Simulation summary

At the MS2 level, tetragonal CsAuCl3 perovskite shows a unit cell volume (Z = 4) of 615.0 Å³.
According to LAK, TaMoN2 (space group P-3m1, No. 164) has a cell volume (Z = 1) of 42.89 Å³.
According to GGA-PBEsol, Ti3NiTe6 (space group R-3, No. 148) has a cell volume V (hexagonal axes, 30 atoms) of 680.3 Å³ and a volume per atom of 22.68 Å³.
According to r²SCAN, Ca2HgCuP2 (space group P-6m2, No. 187) has a unit-cell volume of 125.0 Å³ and a number of formula units Z of 1.
According to r²SCAN, BaHfAs2 (space group R-3m) has a unit cell volume (hexagonal axes, 12 atoms) of 319.4 Å³.
According to GGA-PBE, Zr2Nb3Sb3 (space group P63/mcm) has a unit cell volume (Z = 2) of 335.5 Å³ and a volume per atom of 20.97 Å³.
At the r²SCAN+rVV10 level, lead-tin yellow type I (Pb2SnO4) (space group P42/mbc, No. 135) shows a volume of the conventional unit cell of 483.6 Å³ and a number of atoms in the cell of 28.
At the GGA-PBEsol level, Ca3NF3 (space group P21/m) shows a cell volume of 209.4 Å³, a number of formula units Z of 2 and a volume per atom of 14.95 Å³.
According to GGA-PBEsol, Rb2NaIrO6 (space group Fm-3m, No. 225) has a volume of the conventional unit cell of 598.2 Å³ and a number of formula units Z of 4.
At the r²SCAN level, Mg5Ta4O15 (space group P3, No. 143) shows a unit cell volume of 261.6 Å³ and a number of formula units Z of 1.
According to r²SCAN, lithium zinc thiophosphate (space group I-4, No. 82) has a unit cell volume (Z = 2) of 297.7 Å³ and a volume per atom of 21.27 Å³.
At the r²SCAN level, LaMg9Ni3 (space group C2/m) shows a unit cell volume of 504.4 Å³, a number of formula units Z of 2 and a volume per atom of 19.40 Å³.
According to r²SCAN+rVV10, ZrAu2AsP (space group Pmmn) has a cell volume of 1415 Å³, a number of formula units Z of 16 and a volume per atom of 17.69 Å³.
At the r²SCAN level, ZnTi2O4 (space group Cmcm, No. 63) shows a volume of the unit cell (Z = 4) of 276.6 Å³.
According to GGA-PBEsol, Pt7Au (space group Fm-3m, No. 225) has a unit cell volume (Z = 4) of 488.1 Å³.
At the r²SCAN level, nitrate of potash (space group C2/c, No. 15) shows a unit cell volume of 311.6 Å³ and a number of formula units Z of 4.
At the SevenNet-0 (machine-learned potential) level, Ge2Sc2Te5 (space group Cm) shows a cell volume of 535.3 Å³, a number of atoms in the cell of 18 and a volume per atom of 29.74 Å³.
According to GGA-PBEsol, Rh2Pd (space group P-3m1, No. 164) has a unit cell volume (Z = 1) of 41.50 Å³.
According to r²SCAN, ZrFe3Co8Al4 (space group I4/mmm, No. 139) has a cell volume V of 382.4 Å³ and a number of formula units Z of 2.
At the r²SCAN level, TiNiP (space group P63/mmc, No. 194) shows a unit cell volume (6 atoms) of 78.65 Å³.
At the SevenNet-l3i5 (machine-learned potential) level, La2Ru3Fe (space group R-3m, No. 166) shows a cell volume (hexagonal axes) of 337.5 Å³ and a number of atoms in the cell of 18.
According to r²SCAN, YSc2S3 (space group P-3m1) has a conventional cell volume of 112.8 Å³ and a number of formula units Z of 1.
At the r²SCAN level, CoNiRh14 (space group Amm2, No. 38) shows a unit cell volume (32 atoms) of 431.4 Å³.
According to r²SCAN, Sc7Zr2Cl11 (space group Amm2, No. 38) has a unit-cell volume (40 atoms) of 1090 Å³ and a volume per atom of 27.24 Å³.